First-principles data

| Compound | Space group | System | Functional | Remark | Result | experiment |
|---|---|---|---|---|---|---|
| RbUCl5 | C2/c | - | r²SCAN+U | - | U spin moment magnitude (with SOC) 1.73 Bohr magnetons | - |
| ScIr4B4 | P42/nmc | - | r²SCAN | - | abs. cross section per particle volume (small sphere in water, 400–700 nm) 12 μm²/μm³; abs. cross section per particle volume (small sphere in water, 700–1350 nm) 5.4 μm²/μm³ | - |
| Sc8Si3Te4Se | R-3m | - | r²SCAN | - | average imaginary part of the interband relative permittivity (800–2500 nm) 8.1 | - |
| AgPd2Zn | Fm-3m | - | SCAN | doubtful | Fermi velocity averaged over the Fermi surface 9.346 10⁵ m/s | - |
| Pd7SnSb2 | I4/mmm | - | r²SCAN | - | abs. cross section per particle volume (small sphere in water, 400–700 nm) 21 μm²/μm³; abs. cross section per particle volume (small sphere in water, 700–1350 nm) 4.3 μm²/μm³ | - |
| La6Ru3Te | P21/m | - | r²SCAN | - | D(E_F) 0.49 per eV per atom | - |
| Ce2CrIrP2O2 | P-4m2 | - | r²SCAN | - | unscreened free-electron (Drude) plasma energy 1.87 eV; minimum unscreened plasma energy over polarizations 1.02 eV; energy of the lowest plasmon mode 16.18 eV; percentage of solar radiation absorbed by an opaque slab 61 %; VLT (10 nm film) 44 %; spectral width of the indefinite-permittivity range 0.00 eV | - |
| RuNi8 | I4/mmm | - | PBEsol | - | lowest zone-center optical phonon frequency (negative if imaginary) 173.2 cm^-1 | - |
| Pt6Ag2Zn | Fmmm | (001) in-plane biaxial strain of +3.6%, no out-of-plane cell relaxation | r²SCAN | - | ⟨d_NN⟩ 2.815 Å; minimum first-shell coordination distance d_min of Ag 2.843 Å; maximum distance from Ag to its first-shell neighbors 2.918 Å | - |
| Ta4FeRu3 | I4/mmm | - | r²SCAN | - | Fe magnetic moment 2.15 Bohr magnetons | - |
| Pt6SnSb | P4/mmm | - | r²SCAN | - | heat of formation -0.25 eV/atom | - |
| NaClO3 | P213 | - | r²SCAN | - | Kurtz–Perry effective second-harmonic generation coefficient d_KP 0.26 pm/V; largest nonlinear optical coefficient d with fundamental and second harmonic polarised in the same direction 0.36 pm/V; n 1.525; Miller's delta 0.114 pm/V | refractive index 1.5151 (G0_3, at 589 nm) |
| YRuB2 | Pnma | - | r²SCAN | metallic, and in good metals electrons carry most of the heat | electronic thermal conductivity from the Wiedemann–Franz law at room temperature 3.4 W/m-K; bulk modulus divided by modulus of rigidity 1.66; speed of longitudinal sound waves 6.99 km/s; transverse wave speed c_T 4.04 km/s; v_m 4.48 km/s; characteristic Debye temperature Θ 576 K; κ_ph,min 1.6 W/m-K | - |
| Fr2LiInCl6 | Fm-3m | - | r²SCAN | - | lattice parameter a 10.44 Å | - |
| Rb2FeF5 | P4/mmm | +3% uniaxial strain along [001], other dimensions held | r²SCAN | - | largest local spin magnetic moment μ_spin 4.223 Bohr magnetons; E_strain 4.316 meV/atom; uniaxial stress σ (positive in tension) 2.763 GPa | unstrained Rb2FeF5 (Pnma): ordered moment 3.4 μB (for Fe, extrapolated to low temperature, non-collinear, neutron diffraction) |
| BaNb7O9 (001) [P4/mmm]/ZrO2 (111) [Fm-3m] interface | - | - | r²SCAN+rVV10 with HSE06 band edges | this method failed a lab check: a barrier's change between two metals on one substrate | n-type SBH 0.82 eV; p-type SBH 4.18 eV | - |
| TiTaFeCo | F-43m | - | r²SCAN+rVV10 | - | V/N 13.7 Å^3/atom | - |
| MnZnAl3Sb3Te2 | R3m | - | r²SCAN+rVV10 | - | bulk modulus 53 GPa | - |
| Zr6CoPd2 | P-62m | - | r²SCAN | - | C11 159 GPa; C12 114 GPa; C13 93.1 GPa; C33 170 GPa; C44 33.7 GPa | - |
| IrCu2Zn2 | C2/c | - | r²SCAN | - | D(E_F) 0.35 per eV per atom | - |
| Zn3Sb2P4 | P21/c | - | r²SCAN+rVV10 | - | heat of formation -0.20 eV/atom | - |
| C18H12N2O4 | P-1 | - | r²SCAN+rVV10 | - | V_zz(N) -8.79 ×10²¹ V/m²; asymmetry parameter of the electric field gradient at N 0.12; absolute value of eQV_zz/h at the nitrogen nucleus 4.35 MHz; highest nuclear quadrupole resonance frequency of nitrogen 3.39 MHz | - |
| Ta2Sn | I4/mmm | - | HSEsol | - | lowest zone-center optical phonon frequency (negative if imaginary) 158.4 cm^-1 | - |
| GeI2 | R-3m | 2D slab, 2 layers thick | r²SCAN+rVV10 | - | cleavage energy 0.23 J/m² | - |